[r2SCAN] Rb₂Sb₄O₁₁ (space group C2/m, monoclinic): unit cell volume = 1076 Å³, number of formula units Z = 4